DFT results

NdCrTeO6 [P-31c]
functional: r2SCAN+U
abs(m_s) on Cr (SOC, no 4f moments): 2.43 μB

SmMn6Sn6 [P6/mmm]
functional: r2SCAN
abs(m_s) on Sm (SOC, no 4f moments): 0.23 μB
abs(m_s) on Mn (SOC, no 4f moments): 3.77 μB
total spin moment without the 4f contribution (with SOC): 20.96 μB per formula unit